Computed values

| Compound | Space group | Case | Theory | Remark | Result |
|---|---|---|---|---|---|
| ordered Cs0.5K0.5NaTe | P4mm | +1.2% biaxial strain parallel to (110) | mBEEF | - | strain energy 1.063 meV atom⁻¹; avg. in-plane stress (+ = tension) 0.343 GPa |
| ordered Mg0.5Cd0.5S0.5Te0.5 | Pmm2 | -3% biaxial strain parallel to (001) | DFT (PBEsol) | - | strain energy 7.297 meV atom⁻¹; avg. in-plane stress (+ = tension) -1.395 GPa |
| InCdGaF6 | P312 | (0001) biaxial strain, ε∥ = +3.6%, ε⊥ = 0 | r2SCAN meta-GGA | - | strain energy 16.89 meV atom⁻¹; avg. in-plane stress (+ = tension) 4.138 GPa |
| Sc4BSb2 | I4/mmm | (100) biaxial strain, ε∥ = -3%, ε⊥ = 0 | r2SCAN meta-GGA | doubtful | strain energy 28.19 meV atom⁻¹ |
| ScBi3Sb2Te9 | P3m1 | uniaxial strain ∥ [11-20]: -0.5% | r²SCAN+D3(BJ) | - | strain energy 0.151 meV atom⁻¹; σ (uniaxial, tension positive) -0.278 GPa |
| ordered In0.25Ga0.75As | Pmm2 | +1% biaxial strain parallel to (010) | GFN1-xTB (tight binding) | - | strain energy 1.599 meV atom⁻¹; avg. in-plane stress (+ = tension) 1.066 GPa |
| Be2C3 | Pnnm | uniaxial strain ∥ [010]: +1.2% | DFT (PBEsol) | - | strain energy 0.755 meV atom⁻¹; σ (uniaxial, tension positive) 2.482 GPa |
| MgGaTlSe2Te2 | C2 | +4.5% shear strain between [001] and [010] | PET-MAD-S 1.6 (machine-learned potential) | - | strain energy 4.193 meV atom⁻¹; τ 0.971 GPa |
| Ta5Rh | Cmmm | uniaxial strain ∥ [100]: +2% | DFT (PBEsol) | - | strain energy 3.095 meV atom⁻¹; σ (uniaxial, tension positive) 3.272 GPa |
| ordered InAs0.8Sb0.2 | R3m | uniaxial strain ∥ [11-20]: -0.75% | HSE06 hybrid DFT | - | strain energy 0.337 meV atom⁻¹; σ (uniaxial, tension positive) -0.547 GPa |
| TiGeO4 | I-4m2 | +2% biaxial strain parallel to (001) | DFT (PBEsol) | - | strain energy 7.349 meV atom⁻¹; avg. in-plane stress (+ = tension) 5.455 GPa |
| HfScIr2 | P4_2/mmc | +3.6% [100] uniaxial strain, lateral dimensions fixed | r2SCAN meta-GGA | - | strain energy 13.16 meV atom⁻¹; σ (uniaxial, tension positive) 7.833 GPa |